First-principles data

r2SCAN+rVV10 predicts that NbCl₄F in No. 2 has a hole mass (at 14° from the normal to the bc plane) of 7.3 m_e, a hole mass (at 16° from [01−1]) of 10 m_e and a hole mass (at 19° from [011]) of 14 m_e.